Calculated properties

compound & space group & case & method & result \\
\hline
calciotantite (CaTa4O11) & - & 1s core orbital of oxygen, reference: IrO2, in space group 136 & r²SCAN & EB measured from E_VBM 527.86 eV; core-level shift -2.14 eV; initial-state core-level shift -3.63 eV; final-state contribution to the core-level shift 1.48 eV \\
TlMgSbCl6 & P312 & - & HSE06 & computed minimum direct band gap 3.92 eV; computed SOC-corrected band gap 3.59 eV; computed lowest direct bandgap including spin-orbit interaction 3.79 eV \\